Calculated properties

r2SCAN with HSE06 band edges gives Cl$_\text{O}$ in Sc$_2$WO$_6$ (space group #136) (site 4f at 0.29 0.29 0) (remark: further charges may be stable) a number of unpaired spins in charge state +1 of 0.00 and a number of unpaired spins in charge state 0 of 1. HSE predicts that CuCdAuSiTe$_4$ (space group #82) has a theoretical band gap of 0.9 eV. HSE predicts that BaYPd$_2$Ga$_2$ (space group #164) has a lowest q = 0 optical phonon frequency ν$_{opt}$ (minus sign if imaginary) of 55.15 cm^-1. r²SCAN predicts that NbCoP (space group #62) has a bulk modulus B of 247 GPa. r²SCAN gives the CaCu$_4$In (110) surface (space group #216) (CaCu$_2$In-terminated, with 2 Cu beneath) an E$_{vac}$ − E$_F$ of 3.3 eV. HSE gives KNiPO4 (space group Pna21) a theoretical band gap of 4.7 eV. r²SCAN gives TaCoCuGa (space group #216) a ΔH$_f$ of -0.1 eV per atom. r²SCAN gives the (100) surface of NiP (space group Cmc21) (ending in NiP over Ni and, on the other side, ending in Ni over P) an average surface energy of 0.94 J m⁻² and a mean direction-averaged surface stress (tensile positive) of 0.3 N/m. r²SCAN gives Cu$_4$Hg$_2$SiGeS$_4$Se$_4$ (space group #1) (at 4 GPa) an atomic volume of 20 Å3/atom. r2SCAN+rVV10 predicts that TlPuSe$_2$ (space group #194) has an electron DOS mass m$_{de}$ of 7.5 m₀, an effective DOS N$_c$ (T = 300 K) of 5.2e+20 per cm³, an energy offset of the next same-spin conduction band of 0.00 eV, an effective hole mass of 0.65 m₀, a hole DOS effective mass of 1.1 m₀ and a hole effective density of states (Nv) at 300 K of 2.9e+19 per cm³. r²SCAN gives TlPbO(AsO$_4$) (space group #15) a thallium electric field gradient (V$_{zz}$) of -51.3 ×10²¹ V/m², a η of the EFG at Tl of 0.25, a lead electric field gradient (V$_{zz}$) of -25.7 ×10²¹ V/m², a η of the EFG at Pb of 0.62, an arsenic electric field gradient (V$_{zz}$) of 2.93 ×10²¹ V/m² and a η of the EFG at As of 0.85. G0W0 from r2SCAN, before the exciton predicts that usovite (Ba$_2$CaMgAl$_2$F$_{14}$) has a theoretical E$_g$ (G0W0, no excitonic correction) of 12.20 eV. r²SCAN gives Ti$_2$Mo$_2$Rh$_2$C$_2$N (space group #186) (no spin) a ΔH$_f$ of -0.8 eV per atom. r²SCAN gives Al$_{0.6}$Pr$_{0.4}$O$_{1.5}$ on top of GaN (remark: a learned potential made the glass) an insulator mass density ρ of 4.57 g/cm^3 and an optical dielectric constant of the insulator of 3.27. r²SCAN gives DyMnCu4P3 (space group Pnma) a DOS-weighted average of E − E$_F$ over occupied P 3p states of -4.68 eV. HSE06+SOC predicts that CdZnTe$_2$ (space group #122) has a Seebeck coefficient S of the undoped material at 900 K of -558 μV K⁻¹.